DFT results

Crystal	Space group	Theory	Result
CdCu2GeSSe3	Cm	DFT-r2SCAN	unit cell volume 355.4 Å³; number of formula units Z 2; volume per atom 22.21 Å³
hafnium disilicide	Fm-3m	DFT-PBEsol	unit cell volume (Z = 4) 236.9 Å³
Ba4Bi4S7Te4	C2/m	r²SCAN+rVV10	unit cell volume (38 atoms) 1199 Å³; volume per atom 31.56 Å³
tetragonal molybdenum monoboride	-	DFT-r2SCAN	unit cell volume (Z = 8) 164.7 Å³; volume per atom 10.29 Å³
LaP2Zn2	I4/mmm	HSEsol	unit cell volume (10 atoms) 182.6 Å³
CsAlSO	Imma	DFT-PBE	unit cell volume (Z = 4) 393.5 Å³
α-IO7Sb5	-	vdW-DF2	unit cell volume (Z = 4) 1144 Å³
nickel digermanide	C2/m	PET-OMat-S (machine-learned potential)	unit cell volume (12 atoms) 186.2 Å³
Au2GaInO4	C2/m	DFT-PBEsol	unit cell volume 212.4 Å³; number of formula units Z 2
AlPd2Zr	R-3m	DFT-r2SCAN	unit cell volume (hexagonal axes) 612.0 Å³; number of formula units Z 9
palladium dioxide	Fm-3m	MACE-MPA-0 (machine-learned potential)	unit cell volume (12 atoms) 126.4 Å³
Pb6SeTe5	C2/m	GFN1-xTB (tight binding)	unit cell volume 703.6 Å³; number of atoms in the cell 24
AsGaIn2Sb2	P3m1	RPBE	unit cell volume 199.1 Å³; number of atoms in the cell 6; volume per atom 33.19 Å³
niobium	-	DFT-r2SCAN	unit cell volume 36.58 Å³; number of atoms in the cell 2
Ba2Cu4EuLiO8	Amm2	DFT-r2SCAN	unit cell volume 430.4 Å³; number of formula units Z 2
Ruddlesden–Popper Al2Nd2O7Sr	-	DFT-r2SCAN	unit cell volume 280.3 Å³; number of formula units Z 2
TiVN2	R-3m	DFT-r2SCAN	unit cell volume (hexagonal axes) 111.4 Å³; number of atoms in the cell 12
As2FeNaO7	P21/c	DFT-HSE06	unit cell volume 573.8 Å³; number of formula units Z 4; volume per atom 13.04 Å³
FeGa3	P42/mnm	DFT-PBEsol	unit cell volume (Z = 4) 246.2 Å³
O4Rb3Ta	C2	DFT-r2SCAN	unit cell volume 378.4 Å³; number of formula units Z 2
Li2PbS3	Imm2	DFT-PBEsol	unit cell volume (12 atoms) 269.5 Å³
cubic cesium lead chloride	-	BLYP	unit cell volume (5 atoms) 199.7 Å³; volume per atom 39.93 Å³
BaFNZn	P4/nmm	SevenNet-0 (machine-learned potential)	unit cell volume 134.3 Å³; number of atoms in the cell 8
Cu2KLaSb2	C2/m	DFT-r2SCAN	unit cell volume (Z = 6) 946.1 Å³; volume per atom 26.28 Å³
C16H30CrO4P2	P-1	r²SCAN+rVV10	unit cell volume (53 atoms) 469.6 Å³; volume per atom 8.860 Å³
AsLiO7P2	P21/c	DFT-r2SCAN	unit cell volume 666.6 Å³; number of formula units Z 4; volume per atom 15.15 Å³
PZT 50/50	Pmm2	DFT-PBE	unit cell volume 144.6 Å³; number of atoms in the cell 10
cubic hafnium oxide	-	DFT-PBEsol	unit cell volume 127.9 Å³; number of formula units Z 4
ZrNCl	R-3m	SevenNet-0+D3(BJ) (machine-learned potential)	unit cell volume (hexagonal axes, Z = 6) 314.4 Å³; volume per atom 17.47 Å³
CSiW2	Pmm2	DFT (LDA)	unit cell volume 50.65 Å³; number of atoms in the cell 4; volume per atom 12.66 Å³
Mn5Ti3V4Zr4	I4mm	MACE-MPA-0 (machine-learned potential)	unit cell volume 491.4 Å³; number of formula units Z 2
NiTi2Zn5	I4/mmm	HISS	unit cell volume 224.9 Å³; number of formula units Z 2